Sr2FeMoO6 (double perovskite, tetragonal I4/m, I4/m, Z = 2, polycrystal, 298 K, 78.07% Fe/Mo order, XRD Rietveld) by measurement -> cell volume 245.2 Å³
Cu2ZnSnSe4 (tetragonal, I-4, Z = 2) by measurement -> cell volume 367.2 Å³